First-principles data

r2SCAN+rVV10 run on ZnIrF6 (space group R-3, No. 148) finished: cell volume V (hexagonal axes) = 287.7 Å³, number of formula units Z = 3, volume per atom = 11.99 Å³
optB88-vdW run on Si5Ge3 (space group P1) finished: unit cell volume = 159.9 Å³, number of formula units Z = 1
MACE-MPA-0 (machine-learned potential) run on Pt3SnSb2 (space group Cmcm, No. 63) finished: volume of the conventional unit cell = 508.7 Å³, number of formula units Z = 4
PBE+D3(BJ) run on selenium tetrabromide (SeBr4) (space group P212121, No. 19) finished: volume of the conventional unit cell = 616.3 Å³, number of formula units Z = 4
MACE-MPA-0 (machine-learned potential) run on TaTi2Al6 (space group C222, No. 21) finished: unit-cell volume = 300.1 Å³, number of formula units Z = 2
r2SCAN+D4 run on molybdenum pentafluoride (MoF5) (space group C2/m, No. 12) finished: conventional cell volume = 667.7 Å³, number of formula units Z = 8
SCAN run on CsKPtF6 (space group F-43m, No. 216) finished: cell volume = 630.9 Å³, number of formula units Z = 4, volume per atom = 17.53 Å³
PBE+D3(BJ) run on HfNbSe4 (space group P2/m, No. 10) finished: volume of the conventional unit cell (6 atoms) = 133.1 Å³, volume per atom = 22.19 Å³
r2SCAN+rVV10 run on Cs3PaSn2S6 (space group C2/m, No. 12) finished: conventional cell volume (24 atoms) = 723.6 Å³, volume per atom = 30.15 Å³
r2SCAN meta-GGA run on K2MnH5 (space group P4/mmm, No. 123) (remark: not the ground state; doubtful: it relaxed to a cell whose proportions differ from the given one's by over 8%) finished: unit cell volume (8 atoms) = 128.8 Å³, volume per atom = 16.10 Å³
MACE-MPA-0 (machine-learned potential) run on HfZr4N5 (space group I4/m) finished: unit cell volume (20 atoms) = 242.5 Å³, volume per atom = 12.13 Å³
DFT-LDA run on Co4TiAl3 (space group Im-3m, No. 229) (remark: doubtful) finished: unit cell volume = 179.5 Å³, number of formula units Z = 2, volume per atom = 11.22 Å³
r2SCAN+rVV10 run on ThAs2 (space group Pnma) finished: unit cell volume = 288.0 Å³, number of atoms in the cell = 12
r2SCAN meta-GGA run on Ti5B6 (space group Cmmm) finished: conventional cell volume = 220.2 Å³, number of formula units Z = 2
r2SCAN meta-GGA run on CuNi4AlP (space group P4/mmm) finished: cell volume = 79.90 Å³, number of formula units Z = 1, volume per atom = 11.41 Å³
r2SCAN meta-GGA run on Mg26CrO27 (space group I4/mmm, No. 139) finished: unit cell volume = 1003 Å³, number of formula units Z = 2
GGA-PBEsol run on SnPb2Cd2S5 (space group Cm) finished: volume of the unit cell (Z = 2) = 460.0 Å³, volume per atom = 23.00 Å³
r2SCAN+U run on KMn4NCl6 (space group Pma2) finished: cell volume = 588.0 Å³, number of atoms in the cell = 24, volume per atom = 24.50 Å³
r2SCAN meta-GGA run on ZnHgGe2O6 (space group R3, No. 146) finished: unit cell volume (hexagonal axes) = 304.0 Å³, number of formula units Z = 3
rigid-ion Morse (force field) run on Mg2TiSnO6 (space group R3) finished: volume of the conventional unit cell (hexagonal axes) = 330.0 Å³, number of atoms in the cell = 30, volume per atom = 11.00 Å³
HISS+SOC run on HfMoTi2Si4 (space group Pm, No. 6) finished: conventional cell volume = 117.9 Å³, number of formula units Z = 1
PET-OMAD-S (machine-learned potential) run on K2Ba3Sr3 (space group R3m, No. 160) finished: unit-cell volume (hexagonal axes) = 1425 Å³, number of formula units Z = 3
SevenNet-0 (machine-learned potential) run on MoV3O8 (space group Cm, No. 8) finished: volume of the conventional unit cell = 304.6 Å³, number of formula units Z = 2, volume per atom = 12.69 Å³
MACE-MPA-0 (machine-learned potential) run on wurtzite beryllium telluride finished: unit cell volume (4 atoms) = 93.49 Å³
HSE06 hybrid DFT run on B2 silver chloride finished: volume of the conventional unit cell = 40.14 Å³, number of atoms in the cell = 2
r2SCAN meta-GGA run on Pt2CoAl (space group I4/mmm, No. 139) finished: cell volume (Z = 2) = 110.3 Å³
r2SCAN meta-GGA run on Cd4SnSTe4 (space group R-3m) finished: volume of the unit cell (hexagonal axes) = 815.7 Å³, number of formula units Z = 3
r2SCAN+rVV10 run on nickel diarsenide (NiAs2) (space group C2/c, No. 15) finished: unit-cell volume (Z = 4) = 208.2 Å³
PET-MAD-S 1.6+D3(BJ) (machine-learned potential) run on SrYSe2F (space group P4/nmm, No. 129) finished: volume of the conventional unit cell = 239.4 Å³, number of atoms in the cell = 10, volume per atom = 23.94 Å³
r2SCAN meta-GGA run on Na3LiU2S6 (space group C2/m, No. 12) finished: unit-cell volume (24 atoms) = 540.5 Å³, volume per atom = 22.52 Å³
SevenNet-l3i5 (machine-learned potential) run on BaCa3Rh8In4 (space group R-3m) finished: volume of the unit cell (hexagonal axes) = 1093 Å³, number of formula units Z = 3
r2SCAN+rVV10 run on CsK2Au3Sb2 (space group R-3m, No. 166) finished: cell volume V (hexagonal axes) = 745.9 Å³, number of atoms in the cell = 24